Simulation summary

| Compound | Space group | Functional | Result |
|---|---|---|---|
| PtPd2LaGe | I4mm | DFT-r2SCAN | ε_2^inter(0.5 eV) 71; ε_2^inter(0.75 eV) 45; ε_2^inter(1 eV) 33; ε_2^inter(1.25 eV) 29; ε_2^inter(1.5 eV) 22; ε_2^inter(2 eV) 17 |
| La4B4Br5 | C2/m | r2SCAN+rVV10 | ε_2^inter(0.5 eV) 19; ε_2^inter(0.75 eV) 4.4; ε_2^inter(1 eV) 2.5; ε_2^inter(1.25 eV) 1.8; ε_2^inter(1.5 eV) 1.7; ε_2^inter(2 eV) 3.4 |
| Al2TiGe | I4/mmm | DFT-r2SCAN | ε_2^inter(0.5 eV) 10; ε_2^inter(0.75 eV) 13; ε_2^inter(1 eV) 29; ε_2^inter(1.25 eV) 45; ε_2^inter(1.5 eV) 32; ε_2^inter(2 eV) 35 |
| In4PdNi | I4/mcm | DFT-r2SCAN | ε_2^inter(0.5 eV) 83; ε_2^inter(0.75 eV) 53; ε_2^inter(1 eV) 37; ε_2^inter(1.25 eV) 21; ε_2^inter(1.5 eV) 15; ε_2^inter(2 eV) 14 |
| LaCu6Zn6 | Immm | DFT-r2SCAN | ε_2^inter(0.5 eV) 178; ε_2^inter(0.75 eV) 82; ε_2^inter(1 eV) 37; ε_2^inter(1.25 eV) 27; ε_2^inter(1.5 eV) 20; ε_2^inter(2 eV) 15 |
| YMg3Cu3 | P63/m | DFT-r2SCAN | ε_2^inter(0.5 eV) 103; ε_2^inter(0.75 eV) 75; ε_2^inter(1 eV) 54; ε_2^inter(1.25 eV) 40; ε_2^inter(1.5 eV) 25; ε_2^inter(2 eV) 15 |
| Sn4Cu2SrBa | Amm2 | DFT-r2SCAN | ε_2^inter(0.5 eV) 37; ε_2^inter(0.75 eV) 19; ε_2^inter(1 eV) 17; ε_2^inter(1.25 eV) 18; ε_2^inter(1.5 eV) 14; ε_2^inter(2 eV) 16 |
| CaBe2Ge2-type Ni2NdAs2 | - | DFT-r2SCAN | ε_2^inter(0.5 eV) 58; ε_2^inter(0.75 eV) 50; ε_2^inter(1 eV) 32; ε_2^inter(1.25 eV) 21; ε_2^inter(1.5 eV) 16; ε_2^inter(2 eV) 17 |
| Y3Au2Zn | P4/mmm | DFT-r2SCAN | ε_2^inter(0.5 eV) 67; ε_2^inter(0.75 eV) 57; ε_2^inter(1 eV) 34; ε_2^inter(1.25 eV) 16; ε_2^inter(1.5 eV) 13; ε_2^inter(2 eV) 10 |
| γ-ZrH | P42/mmc | DFT-r2SCAN | ε_2^inter(0.5 eV) 30; ε_2^inter(0.75 eV) 24; ε_2^inter(1 eV) 24; ε_2^inter(1.25 eV) 21; ε_2^inter(1.5 eV) 19; ε_2^inter(2 eV) 15 |
| Mg2Ru2Ge | P4/mbm | DFT-r2SCAN | ε_2^inter(0.5 eV) 19; ε_2^inter(0.75 eV) 16; ε_2^inter(1 eV) 17; ε_2^inter(1.25 eV) 16; ε_2^inter(1.5 eV) 18; ε_2^inter(2 eV) 16 |
| Au3PdBa2Sb4 | P-4m2 | r2SCAN+rVV10 | ε_2^inter(0.5 eV) 72; ε_2^inter(0.75 eV) 46; ε_2^inter(1 eV) 25; ε_2^inter(1.25 eV) 11; ε_2^inter(1.5 eV) 9.6; ε_2^inter(2 eV) 12 |
| Mg2Cu3Zn | R-3m | DFT-r2SCAN | ε_2^inter(3 eV) 8.8; ε_2^inter(5 eV) 3.8 |
| GdZn2 | Imma | DFT-r2SCAN | ε_2^inter(3 eV) 8.9; ε_2^inter(5 eV) 8.5 |
| Sr3Ca3Au4 | Amm2 | DFT-r2SCAN | ε_2^inter(0.5 eV) 58; ε_2^inter(0.75 eV) 51; ε_2^inter(1 eV) 41; ε_2^inter(1.25 eV) 28; ε_2^inter(1.5 eV) 17; ε_2^inter(2 eV) 9.0 |
| Ir7Rh | Fm-3m | DFT-r2SCAN | ε_2^inter(0.5 eV) 69; ε_2^inter(0.75 eV) 61; ε_2^inter(1 eV) 46; ε_2^inter(1.25 eV) 39; ε_2^inter(1.5 eV) 35; ε_2^inter(2 eV) 35 |